{"formula": "Ba2CePtO6", "sg": "Fm-3m, #225", "case": "at T = 300 K", "xc": "r2SCAN meta-GGA", "50% quantile of the κL-weighted phonon frequency distribution for a 100 nm grain size [cm-1]": 110, "90% quantile of the κL-weighted phonon frequency distribution for a 100 nm grain size [cm-1]": 283}
{"formula": "HfNBr", "sg": "Pmmn, #59", "case": "at T = 300 K", "xc": "r2SCAN+rVV10", "50% quantile of the κL-weighted phonon frequency distribution for a 100 nm grain size [cm-1]": 104, "90% quantile of the κL-weighted phonon frequency distribution for a 100 nm grain size [cm-1]": 491}
{"formula": "SrBe3O4", "sg": "P-62c", "case": "at 600 K", "xc": "r2SCAN meta-GGA", "50% quantile of the κL-weighted phonon frequency distribution for a 100 nm grain size [cm-1]": 336, "90% quantile of the κL-weighted phonon frequency distribution for a 100 nm grain size [cm-1]": 637}
{"formula": "CaMnP4O12", "sg": "C2/c, #15", "case": "at T = 300 K", "xc": "r2SCAN+U", "50% quantile of the κL-weighted phonon frequency distribution for a 100 nm grain size [cm-1]": 92}
{"formula": "bromapatite (Ca5(PO4)3Br)", "case": "at T = 300 K", "xc": "r2SCAN meta-GGA", "50% quantile of the κL-weighted phonon frequency distribution for a 100 nm grain size [cm-1]": 63, "90% quantile of the κL-weighted phonon frequency distribution for a 100 nm grain size [cm-1]": 218}
{"formula": "Nd2MgSnO6", "sg": "P21/c, #14", "case": "at T = 300 K", "xc": "r2SCAN meta-GGA", "50% quantile of the κL-weighted phonon frequency distribution for a 100 nm grain size [cm-1]": 67, "90% quantile of the κL-weighted phonon frequency distribution for a 100 nm grain size [cm-1]": 240}
{"formula": "Cu3ZnCr8Se16", "sg": "R3m, #160", "case": "at T = 600 K", "xc": "r2SCAN meta-GGA", "50% quantile of the κL-weighted phonon frequency distribution for a 100 nm grain size [cm-1]": 55, "90% quantile of the κL-weighted phonon frequency distribution for a 100 nm grain size [cm-1]": 117}
{"formula": "SrTiIrO6", "sg": "P312, #149", "case": "at T = 300 K", "xc": "r2SCAN meta-GGA", "50% quantile of the κL-weighted phonon frequency distribution for a 100 nm grain size [cm-1]": 64, "90% quantile of the κL-weighted phonon frequency distribution for a 100 nm grain size [cm-1]": 156}